Simulation summary

Mo₃SiC₂ (P6₃/mmc)
functional: r2SCAN
magnetic moment: 0.00 μB/formula unit

Ta₂MoO₆ (P3̄1m)
functional: WC
remark: other calculations of this phase find no net moment
magnetic moment: 2.69 μB per formula unit

CuAlTeS (I2₁2₁2₁)
functional: HSE06
total magnetic moment per formula unit: 0.00 μB

CsRb₂IrO₄ (I4̄m2)
functional: PBEsol+SOC
remark: another spin order may be lower
total magnetic moment per formula unit: 1.73 μB

Cs₂KBiF₆ (I4/m)
functional: r2SCAN+rVV10
total magnetic moment per formula unit: 0.00 μB

Zn₁₂Ti₂₃GeO₆₀ (Cm)
functional: r2SCAN
total spin moment: 0.00 μB per formula unit

YCu (Pm-3m)
functional: PBEsol
net magnetisation per formula unit: 0.00 Bohr magnetons

SbAs7O20 (P1)
functional: r2SCAN
net magnetisation per formula unit: 0.00 Bohr magnetons

Cs₂Cu₂ZrS₄ (C222)
functional: r2SCAN+rVV10
magnetic moment: 0.00 μB/formula unit

Ba6Zn6ZrS14 (I4/mcm)
functional: HSEsol
magnetic moment: 0.00 μB/formula unit

C18H12MnNO7 (P-1)
functional: r2SCAN+rVV10
net moment per formula unit: 0.00 μB

PtHfIrO6 (Pmn21)
functional: r2SCAN
remark: the magnetic order is undecided
net moment per formula unit: 1.00 μB

Rh₆Sn₅Bi (P2₁/m)
functional: r2SCAN
total magnetic moment: 0.00 μB per formula unit

Ni₂AuAg (Fm3̄m)
functional: LDA (VWN)
magnetic moment: 0.34 μB per formula unit

HgAuSBr (Pbcm)
functional: r2SCAN+rVV10
net magnetisation: 0.00 μB per formula unit

Ag₂MgSiSe₄ (I4̄)
functional: r2SCAN
net magnetic moment: 0.00 μB per formula unit